Computed values

Crystal; Symmetry; Functional; Result; measured
triclinic C21H16ClNO; P-1, #2; r2SCAN+rVV10; "energy above hull 223 meV/atom; cohesive energy 5.25 eV/atom; density 1.40 g/cm³"; -
monoclinic magnesium molybdate; P2/c, #13; r²SCAN; "energy above hull 62 meV/atom; cohesive energy 5.55 eV/atom; density 4.18 g/cm³"; -
rhombohedral HgGe2I4; R-3m, #166; r2SCAN+rVV10; "energy above hull 65 meV/atom; cohesive energy 2.31 eV/atom; density 5.66 g/cm³; formation energy with spin-orbit coupling -0.193 eV/atom"; -
trigonal FePd2O6; P-31m, #162; r2SCAN+rVV10; "energy above hull 122 meV/atom; cohesive energy 4.14 eV/atom; density 6.07 g/cm³"; -
monoclinic AmO2(H2AsO4)2·H2O; C2/c, #15; r2SCAN+rVV10; "energy above hull 15 meV/atom; cohesive energy 4.12 eV/atom; density 4.64 g/cm³; formation energy with spin-orbit coupling -1.443 eV/atom"; -
rhombohedral Ni3Sn2V(PO4)6; R3, #146; r2SCAN+U; "energy above hull 107 meV/atom; density 3.97 g/cm³; formation energy with spin-orbit coupling -2.125 eV/atom"; -
triclinic C12H9ClN2O4; P-1, #2; r2SCAN+rVV10; "energy above hull 531 meV/atom; cohesive energy 4.89 eV/atom; density 1.68 g/cm³"; -
orthorhombic Sr7SnP6; Ibam, #72; r2SCAN+rVV10; "energy above hull 89 meV/atom; cohesive energy 3.87 eV/atom; density 3.48 g/cm³; formation energy with spin-orbit coupling -1.126 eV/atom"; -
monoclinic MnTiVSe2S2; Cm, #8; r²SCAN; "energy above hull 0.0 meV/atom; cohesive energy 4.63 eV/atom; density 4.64 g/cm³"; -
hexagonal bismuth(III) fluoride; P63/mmc, #194; r²SCAN; "energy above hull 40 meV/atom; cohesive energy 3.80 eV/atom; density 8.57 g/cm³; formation energy with spin-orbit coupling -2.413 eV/atom"; BiF3 (phase not stated): cohesive energy 3.47 eV per atom (heats of formation), density 8.3 g/cm³, formation enthalpy -900 kJ/mol (298 K)
monoclinic C16H18BrNO4; P21, #4; r2SCAN+rVV10; "energy above hull 297 meV/atom; cohesive energy 4.74 eV/atom; density 1.58 g/cm³"; -
Cs2Cu(SeO4)2; P-1; r²SCAN; "energy above hull 0.0 meV/atom; cohesive energy 3.72 eV/atom; density 3.71 g/cm³"; -
BaSrCoF6; P-31c; r2SCAN+U; "energy above hull 108 meV/atom; density 4.08 g/cm³"; -
RbCu2F4; C2/c; r2SCAN+U; "energy above hull 110 meV/atom; density 4.55 g/cm³"; -
cubic LiBa2PuO6; Fm-3m, #225; r²SCAN; "energy above hull 0.0 meV/atom; cohesive energy 5.42 eV/atom; density 7.11 g/cm³; formation energy with spin-orbit coupling -2.896 eV/atom"; -
monoclinic ThICl3; C2/m, #12; r2SCAN+rVV10; "energy above hull 41 meV/atom; cohesive energy 4.60 eV/atom; density 5.06 g/cm³; formation energy with spin-orbit coupling -2.247 eV/atom"; -
monoclinic PdGa2Br4Cl4; C2/m, #12; r2SCAN+rVV10; "energy above hull 1 meV/atom; cohesive energy 2.96 eV/atom; density 3.77 g/cm³"; -
BaTiIrO6; P312; r²SCAN; "energy above hull 35 meV/atom; cohesive energy 5.63 eV/atom; density 5.85 g/cm³; formation energy with spin-orbit coupling -2.203 eV/atom"; -
hexagonal RbLaO2; P63/mmc, #194; r²SCAN; "energy above hull 0.0 meV/atom; cohesive energy 5.42 eV/atom; density 5.39 g/cm³"; -
orthorhombic Cs2PuO3; Cmc21, #36; r²SCAN; "energy above hull 0.0 meV/atom; cohesive energy 4.62 eV/atom; density 6.46 g/cm³; formation energy with spin-orbit coupling -2.471 eV/atom"; -
monoclinic C7H6N4S3; P21, #4; r2SCAN+rVV10; "energy above hull 266 meV/atom; cohesive energy 4.73 eV/atom; density 1.80 g/cm³"; -
FeNbF6; P-1; r2SCAN+U; "energy above hull 2 meV/atom; density 3.82 g/cm³"; -
monoclinic MgMnP2O7; C2, #5; r2SCAN+U; "energy above hull 0.0 meV/atom; density 3.47 g/cm³"; -
cubic Li3TlMg4F12; Im-3, #204; r²SCAN; "energy above hull 55 meV/atom; cohesive energy 4.60 eV/atom; density 4.22 g/cm³; formation energy with spin-orbit coupling -3.380 eV/atom"; -
monoclinic Na3V(AsO4)(CO3); P21/m, #11; r2SCAN+U; "energy above hull 57 meV/atom; density 3.29 g/cm³"; -
triclinic C20H20MnN6O10; P-1, #2; r2SCAN+rVV10; "energy above hull 298 meV/atom; cohesive energy 4.93 eV/atom; density 1.73 g/cm³"; -
orthorhombic Ba2La4CuPtO10; Cmmm, #65; r²SCAN; "energy above hull 1 meV/atom; cohesive energy 6.10 eV/atom; density 7.43 g/cm³; formation energy with spin-orbit coupling -2.892 eV/atom"; -
K3H2Cl; P-3m1; r2SCAN+rVV10; "energy above hull 13 meV/atom; cohesive energy 2.41 eV/atom; density 1.71 g/cm³"; -
monoclinic CdBrF; P21/m, #11; r2SCAN+rVV10; "energy above hull 69 meV/atom; cohesive energy 2.95 eV/atom; density 5.20 g/cm³"; -
RuS3Cl8; P-1; r2SCAN+rVV10; "energy above hull 0.0 meV/atom; cohesive energy 2.71 eV/atom; density 2.73 g/cm³"; -
monoclinic Ti2Co2BiSb; Pm, #6; r²SCAN; "energy above hull 2 meV/atom; cohesive energy 4.40 eV/atom; density 8.71 g/cm³; formation energy with spin-orbit coupling -0.439 eV/atom"; -
orthorhombic C2H5O5P; P212121, #19; r2SCAN+rVV10; "energy above hull 110 meV/atom; cohesive energy 4.61 eV/atom; density 2.04 g/cm³"; -